Ba4Hf3TiO12 in Amm2 / r2SCAN meta-GGA (remark: signs depend on the cell's orientation) / piezoelectric strain coefficient (d15) 3.3 pC/N / piezoelectric strain coefficient (d24) 7.9 pC/N / piezoelectric strain coefficient (d31) -1.8 pC/N / piezoelectric strain coefficient (d32) 1.4 pC/N / piezoelectric strain coefficient (d33) 3.7 pC/N
ordered Ba<sub>2</sub>SiTe<sub>2.5</sub>Se<sub>1.5</sub> in P1 / r²SCAN+rVV10 and r²SCAN (remark: signs depend on the cell's orientation) / piezoelectric strain coefficient (d21) -0.6 pC/N / piezoelectric strain coefficient (d22) 0.9 pC/N / piezoelectric strain coefficient (d23) -0.1 pC/N / piezoelectric strain coefficient (d24) -2.0 pC/N / piezoelectric strain coefficient (d25) -0.9 pC/N / piezoelectric strain coefficient (d26) 0.3 pC/N
lithium trihydrogen selenite in Pc / r2SCAN meta-GGA (remark: signs depend on the cell's orientation) / piezoelectric strain coefficient (d31) 0.4 pC/N / piezoelectric strain coefficient (d32) -1.7 pC/N / piezoelectric strain coefficient (d33) 1.5 pC/N / piezoelectric strain coefficient (d35) -7.2 pC/N
Gd3ZnAlS7 in P63 / r²SCAN and HSE06 (remark: signs depend on the cell's orientation) / piezoelectric strain coefficient (d14) 1.4 pC/N / piezoelectric strain coefficient (d15) 2.9 pC/N / piezoelectric strain coefficient (d31) 4.0 pC/N / piezoelectric strain coefficient (d33) -16.8 pC/N
Na2ZnSiO4 in Pna21 / r2SCAN meta-GGA (remark: signs depend on the cell's orientation) / piezoelectric strain coefficient (d15) -1.0 pC/N / piezoelectric strain coefficient (d24) 1.0 pC/N / piezoelectric strain coefficient (d31) 0.3 pC/N / piezoelectric strain coefficient (d32) 0.8 pC/N / piezoelectric strain coefficient (d33) -0.6 pC/N
Li<sub>2</sub>CaHfF<sub>8</sub> in I-4 / r2SCAN meta-GGA (remark: signs depend on the cell's orientation) / piezoelectric strain coefficient (d14) -2.6 pC/N / piezoelectric strain coefficient (d15) -2.0 pC/N / piezoelectric strain coefficient (d31) -1.6 pC/N / piezoelectric strain coefficient (d36) 7.3 pC/N
SiPN<sub>3</sub> in P2<sub>1</sub> / r2SCAN meta-GGA (remark: signs depend on the cell's orientation) / piezoelectric strain coefficient (d14) -0.9 pC/N / piezoelectric strain coefficient (d16) 0.5 pC/N / piezoelectric strain coefficient (d21) 0.2 pC/N / piezoelectric strain coefficient (d22) 0.0 pC/N / piezoelectric strain coefficient (d23) -1.1 pC/N / piezoelectric strain coefficient (d25) 0.1 pC/N
lithium beryllium silicate in Pc / r2SCAN meta-GGA (remark: signs depend on the cell's orientation) / piezoelectric strain coefficient (d11) 4.2 pC/N / piezoelectric strain coefficient (d12) -1.0 pC/N / piezoelectric strain coefficient (d13) -3.0 pC/N / piezoelectric strain coefficient (d15) 1.6 pC/N / piezoelectric strain coefficient (d24) -1.6 pC/N / piezoelectric strain coefficient (d26) -4.0 pC/N
ordered ZnGe<sub>0.5</sub>Si<sub>0.5</sub>As<sub>2</sub> in I-4 / r2SCAN meta-GGA (remark: signs depend on the cell's orientation) / piezoelectric strain coefficient (d14) -1.2 pC/N / piezoelectric strain coefficient (d15) 0.2 pC/N / piezoelectric strain coefficient (d31) -0.3 pC/N / piezoelectric strain coefficient (d36) -2.7 pC/N
HfZr<sub>2</sub>Ni<sub>4</sub>Sb<sub>4</sub> in I-42m / r2SCAN meta-GGA (remark: signs depend on the cell's orientation) / piezoelectric strain coefficient (d14) 0.0 pC/N / piezoelectric strain coefficient (d36) 0.4 pC/N
CuCoAs<sub>2</sub>O<sub>7</sub> in P1 / r²SCAN+U and HSE06 (remark: signs depend on the cell's orientation) / piezoelectric strain coefficient (d21) -0.5 pC/N / piezoelectric strain coefficient (d22) 1.2 pC/N / piezoelectric strain coefficient (d23) 1.5 pC/N / piezoelectric strain coefficient (d24) -4.9 pC/N / piezoelectric strain coefficient (d25) 6.1 pC/N / piezoelectric strain coefficient (d26) 0.1 pC/N
Bi<sub>2</sub>MgHfO<sub>6</sub> in R3 / r2SCAN meta-GGA (remark: signs depend on the cell's orientation) / piezoelectric strain coefficient (d11) -10.5 pC/N / piezoelectric strain coefficient (d14) 22.6 pC/N / piezoelectric strain coefficient (d15) 174 pC/N / piezoelectric strain coefficient (d22) 67.5 pC/N / piezoelectric strain coefficient (d31) 8.5 pC/N / piezoelectric strain coefficient (d33) 16.0 pC/N
Ag2CdSnSe2S2 in C2 / r²SCAN+rVV10 and r²SCAN (remark: signs depend on the cell's orientation) / piezoelectric strain coefficient (d34) -12.8 pC/N / piezoelectric strain coefficient (d36) -13.0 pC/N
ZnInGaTeS<sub>3</sub> in P1 / r²SCAN+rVV10 and r²SCAN (remark: signs depend on the cell's orientation) / piezoelectric strain coefficient (d21) 0.7 pC/N / piezoelectric strain coefficient (d22) 0.5 pC/N / piezoelectric strain coefficient (d23) -0.6 pC/N / piezoelectric strain coefficient (d24) -3.2 pC/N / piezoelectric strain coefficient (d25) -5.0 pC/N / piezoelectric strain coefficient (d26) 1.2 pC/N
Cd4SeS3 in Pmn21 / r²SCAN+rVV10 and r²SCAN (remark: signs depend on the cell's orientation) / piezoelectric strain coefficient (d15) 14.9 pC/N / piezoelectric strain coefficient (d24) 15.1 pC/N / piezoelectric strain coefficient (d31) 5.3 pC/N / piezoelectric strain coefficient (d32) 5.4 pC/N / piezoelectric strain coefficient (d33) -10.3 pC/N
Cs<sub>2</sub>CdV<sub>2</sub>O<sub>6</sub>Cl<sub>2</sub> in Cm / r2SCAN meta-GGA (remark: signs depend on the cell's orientation) / piezoelectric strain coefficient (d11) 10.3 pC/N / piezoelectric strain coefficient (d12) -7.3 pC/N / piezoelectric strain coefficient (d13) -3.2 pC/N / piezoelectric strain coefficient (d15) -15.3 pC/N / piezoelectric strain coefficient (d24) 6.2 pC/N / piezoelectric strain coefficient (d26) 1.0 pC/N
ordered Ba<sub>0.5</sub>Sr<sub>0.5</sub>WO<sub>4</sub> in I-4m2 / r2SCAN meta-GGA (remark: signs depend on the cell's orientation) / piezoelectric strain coefficient (d15) 3.6 pC/N / piezoelectric strain coefficient (d31) 0.1 pC/N
CuFe5O8 in F-43m / PBEsol+U (remark: signs depend on the cell's orientation) / piezoelectric strain coefficient (d14) -2.0 pC/N
BeCdSn<sub>2</sub>As<sub>4</sub> in I-42m / r²SCAN+rVV10 and r²SCAN (remark: signs depend on the cell's orientation) / piezoelectric strain coefficient (d14) -0.3 pC/N / piezoelectric strain coefficient (d36) 1.9 pC/N
SrB12H12 in P31c / r2SCAN meta-GGA (remark: signs depend on the cell's orientation) / piezoelectric strain coefficient (d11) 6.8 pC/N / piezoelectric strain coefficient (d15) 5.0 pC/N / piezoelectric strain coefficient (d31) 1.2 pC/N / piezoelectric strain coefficient (d33) -1.9 pC/N
CrSO<sub>4</sub>·3H<sub>2</sub>O in Cc / r²SCAN+U and HSE06 (remark: signs depend on the cell's orientation) / piezoelectric strain coefficient (d11) -1.4 pC/N / piezoelectric strain coefficient (d12) 3.1 pC/N / piezoelectric strain coefficient (d13) -1.9 pC/N / piezoelectric strain coefficient (d15) -4.9 pC/N / piezoelectric strain coefficient (d24) -2.2 pC/N / piezoelectric strain coefficient (d26) -1.6 pC/N
ZnGeAsP in Cc / r2SCAN meta-GGA (remark: signs depend on the cell's orientation) / piezoelectric strain coefficient (d31) 1.2 pC/N / piezoelectric strain coefficient (d32) -1.1 pC/N / piezoelectric strain coefficient (d33) 0.0 pC/N / piezoelectric strain coefficient (d35) -0.2 pC/N
Ag3NbTe4 in P-43m / r²SCAN+rVV10 and r²SCAN (remark: signs depend on the cell's orientation) / piezoelectric strain coefficient (d14) -13.0 pC/N
Cu<sub>2</sub>BeGeTe<sub>4</sub> in I-4 / r²SCAN+rVV10 and r²SCAN (remark: signs depend on the cell's orientation) / piezoelectric strain coefficient (d14) 2.3 pC/N / piezoelectric strain coefficient (d15) -1.6 pC/N / piezoelectric strain coefficient (d31) -0.4 pC/N / piezoelectric strain coefficient (d36) 1.2 pC/N
GeSbP in Pm / r²SCAN+rVV10 and r²SCAN (remark: signs depend on the cell's orientation) / piezoelectric strain coefficient (d31) -0.9 pC/N / piezoelectric strain coefficient (d32) -2.6 pC/N / piezoelectric strain coefficient (d33) 10.6 pC/N / piezoelectric strain coefficient (d35) -2.6 pC/N
ScSnNbO<sub>6</sub> in P4<sub>2</sub>nm / r2SCAN meta-GGA (remark: signs depend on the cell's orientation) / piezoelectric strain coefficient (d15) 4.3 pC/N / piezoelectric strain coefficient (d31) 1.7 pC/N / piezoelectric strain coefficient (d33) -0.8 pC/N
La<sub>3</sub>CuO<sub>6</sub> in Cmc2<sub>1</sub> / r²SCAN and HSE06 (remark: signs depend on the cell's orientation) / piezoelectric strain coefficient (d15) 2.1 pC/N / piezoelectric strain coefficient (d24) 1.4 pC/N / piezoelectric strain coefficient (d31) -0.7 pC/N / piezoelectric strain coefficient (d32) -2.5 pC/N / piezoelectric strain coefficient (d33) 0.6 pC/N
Fe<sub>5</sub>Si<sub>3</sub>O<sub>12</sub> in Cc / r²SCAN+U and HSE06 (remark: signs depend on the cell's orientation) / piezoelectric strain coefficient (d31) -0.2 pC/N / piezoelectric strain coefficient (d32) 0.6 pC/N / piezoelectric strain coefficient (d33) -0.3 pC/N / piezoelectric strain coefficient (d35) 0.8 pC/N
Al<sub>5</sub>As<sub>3</sub>Se<sub>3</sub> in Pmm2 / r2SCAN meta-GGA (remark: signs depend on the cell's orientation) / piezoelectric strain coefficient (d15) -3.0 pC/N / piezoelectric strain coefficient (d24) -5.2 pC/N / piezoelectric strain coefficient (d31) -0.5 pC/N / piezoelectric strain coefficient (d32) -0.5 pC/N / piezoelectric strain coefficient (d33) 0.4 pC/N